Task: estimate the r2SCAN result for Ag3CuS2 (space group P1).
Answer: elastic constant (C44) 13.4 GPa, elastic constant (C55) 12.8 GPa, elastic constant (C66) 9.9 GPa, elastic constant (C14) 2.6 GPa, elastic constant (C15) 5.2 GPa and elastic constant (C16) -6.3 GPa

Q: What does r2SCAN give for Al5 Pt2 Sr1 (space group Immm)?
A: The elastic constant (C11) is 153 GPa, the elastic constant (C12) is 64.7 GPa, the elastic constant (C13) is 39.7 GPa, the elastic constant (C22) is 174 GPa, the elastic constant (C23) is 58.7 GPa and the elastic constant (C33) is 145 GPa.

Q: What does r2SCAN give for BeP2 (space group P41212)?
A: The elastic constant (C11) is 162 GPa, the elastic constant (C12) is 62.5 GPa, the elastic constant (C13) is 46.2 GPa, the elastic constant (C33) is 155 GPa, the elastic constant (C44) is 68.6 GPa and the elastic constant (C66) is 91.0 GPa.

Task: estimate the r2SCAN result for Ba2 Ga1 H1 O14 P4 (space group P-1).
Answer: elastic constant (C11) 131 GPa, elastic constant (C12) 54.2 GPa, elastic constant (C13) 40.4 GPa, elastic constant (C22) 95.9 GPa, elastic constant (C23) 47.1 GPa and elastic constant (C33) 119 GPa

Q: What does r2SCAN give for magnesium pyrovanadate (space group C2/c)?
A: The elastic constant (C44) is 57.3 GPa, the elastic constant (C55) is 39.2 GPa, the elastic constant (C66) is 29.8 GPa, the elastic constant (C15) is -8.2 GPa, the elastic constant (C25) is -6.0 GPa and the elastic constant (C35) is -19.4 GPa.

Q: What does r2SCAN give for Ba3Lu2O6 (space group I4/mmm)?
A: The elastic constant (C11) is 147 GPa, the elastic constant (C12) is 96.1 GPa, the elastic constant (C13) is 59.8 GPa, the elastic constant (C33) is 149 GPa, the elastic constant (C44) is 39.5 GPa and the elastic constant (C66) is 68.9 GPa.

Task: estimate the r2SCAN+rVV10 result for F2 O1 Sn2 (space group C2/m).
Answer: elastic constant (C44) 19.0 GPa, elastic constant (C55) 22.1 GPa, elastic constant (C66) 9.8 GPa, elastic constant (C15) -11.0 GPa, elastic constant (C25) -1.9 GPa and elastic constant (C35) 0.3 GPa

Task: estimate the r2SCAN result for Cu1 Ni1 Sc1 Zn1 (space group F-43m).
Answer: elastic constant (C11) 157 GPa, elastic constant (C12) 108 GPa and elastic constant (C44) 62.5 GPa

Q: What does r2SCAN give for Al4 Pt1 Rh1 Sr2 (space group Amm2)?
A: The elastic constant (C44) is 25.2 GPa, the elastic constant (C55) is 29.6 GPa and the elastic constant (C66) is 64.6 GPa.

Task: estimate the r2SCAN+rVV10 result for C6H7N5O4S (space group P-1).
Answer: elastic constant (C11) 21.7 GPa, elastic constant (C12) 9.3 GPa, elastic constant (C13) 15.2 GPa, elastic constant (C22) 56.1 GPa, elastic constant (C23) 36.6 GPa and elastic constant (C33) 57.2 GPa

Q: What does r2SCAN+rVV10 give for C12H8Ag3N3O7 (space group P-1)?
A: The elastic constant (C11) is 24.5 GPa, the elastic constant (C12) is 17.0 GPa, the elastic constant (C13) is 15.3 GPa, the elastic constant (C22) is 28.4 GPa, the elastic constant (C23) is 17.3 GPa and the elastic constant (C33) is 162 GPa.

Q: What does r2SCAN give for La3Ni2PtSn3 (space group P-62m)?
A: The elastic constant (C11) is 141 GPa, the elastic constant (C12) is 45.9 GPa, the elastic constant (C13) is 73.0 GPa, the elastic constant (C33) is 151 GPa and the elastic constant (C44) is 53.5 GPa.

Task: estimate the r2SCAN result for Ag1 Fe1 Pd4 (space group Pmmm).
Answer: elastic constant (C44) 75.2 GPa, elastic constant (C55) 24.6 GPa and elastic constant (C66) 82.4 GPa

Task: estimate the r2SCAN result for In4 Pd1 Zr5 (space group P4/mmm).
Answer: elastic constant (C11) 160 GPa, elastic constant (C12) 69.2 GPa, elastic constant (C13) 85.2 GPa, elastic constant (C33) 154 GPa, elastic constant (C44) 74.9 GPa and elastic constant (C66) 38.5 GPa

Task: estimate the r2SCAN result for Co1 La2 N1 Rh1 (space group P4/mmm).
Answer: elastic constant (C11) 177 GPa, elastic constant (C12) 72.7 GPa, elastic constant (C13) 55.5 GPa, elastic constant (C33) 270 GPa, elastic constant (C44) 22.6 GPa and elastic constant (C66) 37.3 GPa

Task: estimate the r2SCAN result for HoCoC (space group P42/mmc).
Answer: elastic constant (C11) 349 GPa, elastic constant (C12) 42.9 GPa, elastic constant (C13) 70.7 GPa, elastic constant (C33) 219 GPa, elastic constant (C44) 52.1 GPa and elastic constant (C66) 37.9 GPa

Q: What does r2SCAN give for beta-Y2NCl3 (space group C2/m)?
A: The elastic constant (C11) is 26.9 GPa, the elastic constant (C12) is 14.9 GPa, the elastic constant (C13) is 11.1 GPa, the elastic constant (C22) is 99.3 GPa, the elastic constant (C23) is 21.4 GPa and the elastic constant (C33) is 98.2 GPa.

Q: What does r2SCAN give for Au1 O6 Sm3 (space group P-1)?
A: The elastic constant (C24) is -6.6 GPa, the elastic constant (C25) is -11.2 GPa, the elastic constant (C26) is 10.8 GPa, the elastic constant (C34) is -7.4 GPa, the elastic constant (C35) is -25.5 GPa and the elastic constant (C36) is 1.7 GPa.

Q: What does r2SCAN give for Ag2 F8 Pt1 (space group C2/m)?
A: The elastic constant (C44) is 6.8 GPa, the elastic constant (C55) is 6.9 GPa, the elastic constant (C66) is 9.4 GPa, the elastic constant (C15) is 12.1 GPa, the elastic constant (C25) is 5.8 GPa and the elastic constant (C35) is 8.6 GPa.

Task: estimate the r2SCAN+U result for Sr(VO)2(AsO4)2 (space group P212121).
Answer: elastic constant (C44) 28.6 GPa, elastic constant (C55) 56.6 GPa and elastic constant (C66) 58.4 GPa

Q: What does r2SCAN give for Ca7 Mg6 Si14 (space group P6/mmm)?
A: The elastic constant (C11) is 130 GPa, the elastic constant (C12) is 45.5 GPa, the elastic constant (C13) is 18.8 GPa, the elastic constant (C33) is 88.9 GPa and the elastic constant (C44) is 37.2 GPa.

Task: estimate the r2SCAN+U+rVV10 result for MnC6O6N2H6S2F6 (space group P-1).
Answer: elastic constant (C45) -0.6 GPa, elastic constant (C46) 1.2 GPa and elastic constant (C56) -1.0 GPa

Q: What does r2SCAN give for Co2 Ru1 W1 (space group P4/mmm)?
A: The elastic constant (C11) is 360 GPa, the elastic constant (C12) is 191 GPa, the elastic constant (C13) is 170 GPa, the elastic constant (C33) is 420 GPa, the elastic constant (C44) is 208 GPa and the elastic constant (C66) is 178 GPa.

Q: What does r2SCAN give for Ga1 S3 Sc4 (space group I4/mmm)?
A: The elastic constant (C11) is 221 GPa, the elastic constant (C12) is 33.3 GPa, the elastic constant (C13) is 31.0 GPa, the elastic constant (C33) is 210 GPa, the elastic constant (C44) is 48.2 GPa and the elastic constant (C66) is 48.2 GPa.

Q: What does r2SCAN give for manganese(II) borohydride (space group I41/acd)?
A: The elastic constant (C11) is 46.4 GPa, the elastic constant (C12) is 11.0 GPa, the elastic constant (C13) is 27.7 GPa, the elastic constant (C33) is 53.8 GPa, the elastic constant (C44) is 16.9 GPa and the elastic constant (C66) is 7.9 GPa.

Task: estimate the r2SCAN+rVV10 and r2SCAN result for Ca2 Sb2 Zn1 (space group Cmc21).
Answer: elastic constant (C44) 19.0 GPa, elastic constant (C55) 34.6 GPa and elastic constant (C66) 40.8 GPa

Q: What does r2SCAN give for Ge2 La1 Pt1 (space group Cmcm)?
A: The elastic constant (C11) is 154 GPa, the elastic constant (C12) is 82.2 GPa, the elastic constant (C13) is 63.3 GPa, the elastic constant (C22) is 179 GPa, the elastic constant (C23) is 82.5 GPa and the elastic constant (C33) is 174 GPa.

Task: estimate the r2SCAN+rVV10 result for Sn2(SO4)F2·H2O (space group P21/c).
Answer: elastic constant (C11) 57.2 GPa, elastic constant (C12) 9.3 GPa, elastic constant (C13) 17.4 GPa, elastic constant (C22) 40.9 GPa, elastic constant (C23) 11.2 GPa and elastic constant (C33) 69.9 GPa

Q: What does r2SCAN give for Cu2 La4 N1 (space group C2/m)?
A: The elastic constant (C11) is 66.8 GPa, the elastic constant (C12) is 38.8 GPa, the elastic constant (C13) is 38.9 GPa, the elastic constant (C22) is 78.7 GPa, the elastic constant (C23) is 45.0 GPa and the elastic constant (C33) is 87.1 GPa.

Q: What does r2SCAN give for Sn3 Sr2 Zn6 (space group P-62m)?
A: The elastic constant (C11) is 110 GPa, the elastic constant (C12) is 39.5 GPa, the elastic constant (C13) is 18.1 GPa, the elastic constant (C33) is 93.6 GPa and the elastic constant (C44) is 17.6 GPa.

Task: estimate the r2SCAN+rVV10 result for C4H8F2O6Pb2S2 (space group C2/c).
Answer: elastic constant (C46) 1.0 GPa

Q: What does r2SCAN+U+rVV10 give for Cs1 I3 Ti1 (space group C2/c)?
A: The elastic constant (C46) is -0.2 GPa.